Formula; Space group; System; Functional; Remark; Highest optical phonon frequency at Γ [cm^-1]
trigonal ScK2CsP2O8; P-3m1; -; DFT-PBEsol; without LO-TO splitting; 1140
orthorhombic gold difluoride (AuF2); Cmce; +2% strain applied along the [001] axis; BEEF-vdW; "doubtful: it relaxed to a cell whose proportions differ from the given one's by over 8%; without LO-TO splitting"; 440
monoclinic AlIn2PSb2; Cm; external pressure of 2 GPa; DFT-PBEsol; without LO-TO splitting; 423
rhombohedral ordered Hg0.8Zn0.2S0.4Te0.6; R3m; -; DFT-r2SCAN; without LO-TO splitting; 266